When Ti2AlO5 (Cmcm) is calculated with DFT-r2SCAN, the unit cell volume (Z = 4) is 345.8 Å³ and the volume per atom is 10.81 Å³.
We ran DFT-PBE on GaAl2As3 (P3m1) and found that its unit cell volume (6 atoms) is 142.2 Å³ and its volume per atom is 23.71 Å³.
We ran vdW-DF2 on InSc3O6 (Cm) and found that its unit cell volume (Z = 2) is 266.6 Å³.
We ran DFT-r2SCAN on CaSc5Ni3P3S3 (Cmc21) and found that its unit cell volume is 994.2 Å³ and its number of atoms in the cell is 60.
When FePtSi2 (Pmn21) is calculated with DFT-r2SCAN, the unit cell volume (Z = 4) is 216.8 Å³.
We ran DFT-r2SCAN on Rb2AgI3 (P-3m1) and found that its unit cell volume is 249.2 Å³ and its number of atoms in the cell is 6.
We ran DFT-PBEsol on ScPb2PSe6 (Fm-3m) and found that its unit cell volume (Z = 4) is 974.3 Å³ and its volume per atom is 24.36 Å³.
When Tl5VO5 (C2/m) is calculated with PBE+U, the unit cell volume is 436.3 Å³ and the number of formula units Z is 2.
When Ca5MnO6 (C2/m) is calculated with r2SCAN+U, the unit cell volume (Z = 2) is 318.7 Å³.
When RbTaF6 (R-3) is calculated with DFT-HSE06, the unit cell volume (hexagonal axes) is 430.6 Å³, the number of atoms in the cell is 24 and the volume per atom is 17.94 Å³.
We ran r2SCAN+rVV10 on C16H19BrFeO3 (P21) and found that its unit cell volume (Z = 2) is 743.2 Å³ and its volume per atom is 9.290 Å³.
We ran DFT-r2SCAN on CaLaMgTaO6 (R3) and found that its unit cell volume (hexagonal axes, 30 atoms) is 371.4 Å³.
We ran DFT-r2SCAN on GeBi2S2Te2 (Imm2) and found that its unit cell volume (Z = 2) is 427.8 Å³ and its volume per atom is 30.55 Å³.
We ran PET-MAD-S 1.6 (machine-learned potential) on Ga2Al3PAs4 (I-4m2) and found that its unit cell volume is 448.0 Å³, its number of formula units Z is 2 and its volume per atom is 22.40 Å³.
When CsRbGeBr2Cl2 (I4mm) is calculated with HISS, the unit cell volume (14 atoms) is 510.4 Å³ and the volume per atom is 36.46 Å³.
We ran SevenNet-l3i5 (machine-learned potential) on YAg7O12 (Im-3) and found that its unit cell volume (40 atoms) is 506.3 Å³.
When NbCd3 (Pm-3m) is calculated with DFT-r2SCAN, the unit cell volume (4 atoms) is 77.96 Å³ and the volume per atom is 19.49 Å³.
When Ag2CuInS4 (I-4) is calculated with DFT-r2SCAN, the unit cell volume (16 atoms) is 351.7 Å³ and the volume per atom is 21.98 Å³.
When Ag8Hf3Zr(PO4)8 (P-1) is calculated with r2SCANh, the unit cell volume (52 atoms) is 735.8 Å³.
We ran DFT-r2SCAN on Sr3In2Ga3 (Cmcm) and found that its unit cell volume (32 atoms) is 884.2 Å³.
When orthorhombic lithium thiogallate is calculated with DFT-HSE06, the unit cell volume (16 atoms) is 322.4 Å³.
We ran PBE+D3(BJ) on ordered Mo0.5W0.5S2 (P-3m1) and found that its unit cell volume is 207.9 Å³ and its number of atoms in the cell is 12.
When Ta2HfW5 (Pmm2) is calculated with MS-B86bl, the unit cell volume (8 atoms) is 136.0 Å³.
We ran SevenNet-l3i5+D3(BJ) (machine-learned potential) on ScSbSe3 (P21/m) and found that its unit cell volume is 256.7 Å³, its number of atoms in the cell is 10 and its volume per atom is 25.67 Å³.
When Cd2MgSe3 (P3m1) is calculated with DFT-PBEsol, the unit cell volume is 165.2 Å³ and the number of atoms in the cell is 6.
When SrCuScSe3 (Cmcm) is calculated with DFT-HSE06, the unit cell volume is 547.2 Å³ and the number of formula units Z is 4.
When ZnV2O6 (Amm2) is calculated with PBEsol+U, the unit cell volume (18 atoms) is 271.0 Å³.
We ran DFT-r2SCAN on LiOsIF5 (P-1) and found that its unit cell volume (16 atoms) is 294.9 Å³.
When Sr3Zn2Al4 (C2/m) is calculated with DFT-r2SCAN, the unit cell volume is 464.4 Å³ and the number of atoms in the cell is 18.
We ran SOGGA11 on Ca4Rh2NiPdZn2 (Cm) and found that its unit cell volume is 438.7 Å³ and its number of formula units Z is 2.
We ran DFT-r2SCAN on CaAuAs (Amm2) and found that its unit cell volume is 136.4 Å³, its number of formula units Z is 2 and its volume per atom is 22.74 Å³.
When Pb4SSe2Te (P4/mmm) is calculated with r2SCAN+rVV10, the unit cell volume (8 atoms) is 237.5 Å³.